crystal  symmetry  functional  remark  magnetic moment [μB/atom]  experimental value
rock-salt NdN  -  r2SCAN  4f moments left out  0.0  saturation moment per atom 1.55 μB (NaCl type, 0 K)
orthorhombic Th2Ni3Si2  No. 63  r2SCAN  -  0.0  -
triclinic Na2VIO7  No. 2  r2SCAN+U  -  0.0  -
tetragonal Na3AgBi4  No. 123  r2SCAN+rVV10  -  0.0  -